DFT results

HSE run on alpha-quartz SiO2 (P3_221), complex formed by the Si vacancy and a Hf dopant on a Si site (remark: a lower state of Hf_Si–v_Si(+1) may be missing; Hf_Si–v_Si can rearrange into a lower defect) finished: defect magnetic moment μ in the q = +1 state = 1 μ_B
HSE run on ferroelectric orthorhombic HfO2, complex formed by a Ta dopant on a Hf site and a La dopant on a Hf site (remark: the host may rearrange around La_Hf–Ta_Hf(+2); another spin is within 0.1 eV) finished: defect magnetic moment μ in the q = +2 state = 2 μ_B